Computed values

compound & symmetry & functional & remark & result \\
\hline
Ba2Ag5CmS6 & C2/m & r2SCAN & - & unit cell volume 659.1 Å³; number of atoms in the cell 28; volume per atom 23.54 Å³ \\
NbCo$_3$ & P6$_3$mc & PBEsol & - & unit cell volume 284.4 Å³; number of formula units Z 6 \\
Y$_2$ScInO & P4/mmm & PBEsol & - & unit cell volume (Z = 1) 98.83 Å³ \\
GdCoAl$_5$ & P4/mmm & r2SCAN & - & unit cell volume 120.2 Å³; number of formula units Z 1 \\
ordered Sn$_{0.25}$Ge$_{0.125}$Si$_{0.625}$ & Cm & PBE & - & unit cell volume 390.2 Å³; number of atoms in the cell 16 \\
cubic perovskite LaScO3 & Pm-3m & SevenNet-l3i5 (machine-learned potential) & - & unit cell volume (5 atoms) 67.74 Å³; volume per atom 13.55 Å³ \\
ZrTiC$_2$ & P4/mmm & MACE-MPA-0 (machine-learned potential) & - & unit cell volume 47.68 Å³; number of formula units Z 1; volume per atom 11.92 Å³ \\
LiMoO$_3$ & R3c & vdW-DF3-opt2 & - & unit cell volume (hexagonal axes, Z = 6) 307.8 Å³; volume per atom 10.26 Å³ \\
ditantalum silicide (Ta$_2$Si) & I4/mcm & r2SCAN & - & unit cell volume 192.1 Å³; number of atoms in the cell 12; volume per atom 16.01 Å³ \\
PbSnAsF & Amm2 & rev-vdW-DF2 & - & unit cell volume 195.8 Å³; number of atoms in the cell 8 \\
YCuGe & P$\bar{6}$m2 & r2SCAN & doubtful: it relaxed to a cell whose proportions differ from the given one's by over 8% & unit cell volume (Z = 1) 58.17 Å³ \\
MgZn$_2$O$_3$ & P6$_3$mc & rigid-ion Morse (force field) & - & unit cell volume (12 atoms) 141.3 Å³ \\
IrPtNiAl$_3$ & P4mm & PBE & - & unit cell volume 81.13 Å³; number of atoms in the cell 6; volume per atom 13.52 Å³ \\
Sc$_4$CAs & C2/c & r2SCAN & - & unit cell volume 463.9 Å³; number of formula units Z 4 \\
Ru$_2$NiPtSi$_2$ & P4/mmm & SevenNet-l3i5 (machine-learned potential) & - & unit cell volume (Z = 1) 78.18 Å³ \\
Ag$_2$FeCuBi$_2$O$_8$ & P$\bar{4}$ & PBEsol & - & unit cell volume (14 atoms) 203.7 Å³ \\
Zn$_2$InGaSb$_2$Te$_2$ & P1 & r2SCAN+rVV10 & - & unit cell volume 239.6 Å³; number of formula units Z 1 \\
ilmenite cadmium metastannate & R$\bar{3}$ & MACE-MPA-0 (machine-learned potential) & - & unit cell volume (hexagonal axes) 405.8 Å³; number of atoms in the cell 30; volume per atom 13.53 Å³ \\
Sn$_2$Ge$_7$Si$_3$ & P3m1 & PBEsol & - & unit cell volume 286.2 Å³; number of formula units Z 1 \\
TaCoGe2Si2 & R3m & MACE-MPA-0 (machine-learned potential) & - & unit cell volume (hexagonal axes, 18 atoms) 279.4 Å³; volume per atom 15.52 Å³ \\
Bi$_2$FeTe$_5$ & I4/mmm & r2SCAN+rVV10 & - & unit cell volume 493.9 Å³; number of formula units Z 2 \\
NbNi$_2$ & Immm & r2SCAN+rVV10 & - & unit cell volume 76.32 Å³; number of formula units Z 2; volume per atom 12.72 Å³ \\
AlB2-type TaB2 & P6/mmm & WC & - & unit cell volume (3 atoms) 27.25 Å³; volume per atom 9.084 Å³ \\
Ni2Pd & P-6m2 & PBEsol & - & unit cell volume (Z = 2) 72.24 Å³ \\
pyrite-type magnesium ditelluride & - & LDA & - & unit cell volume 343.9 Å³; number of atoms in the cell 12 \\
B2NP & P-4m2 & HSE06 & - & unit cell volume (Z = 1) 34.33 Å³ \\
ordered MoS$_{0.5}$Se$_{0.5}$Te & Cm & rVV10 & - & unit cell volume 555.9 Å³; number of atoms in the cell 24; volume per atom 23.16 Å³ \\
TaVC$_2$ & P4/mmm & r2SCAN & - & unit cell volume 40.70 Å³; number of formula units Z 1 \\
Hg2W2TeSe3 & P3m1 & r2SCAN+rVV10 & - & unit cell volume 185.7 Å³; number of formula units Z 1 \\
Ir$_3$Cu$_5$ & P4/mmm & r2SCAN & - & unit cell volume (Z = 1) 100.5 Å³ \\
S & P3221 & PET-OMat-S+D3(BJ) (machine-learned potential) & - & unit cell volume 68.91 Å³; number of atoms in the cell 3; volume per atom 22.97 Å³ \\
η-TiNi$_3$ & - & r2SCAN & - & unit cell volume (Z = 4) 182.1 Å³ \\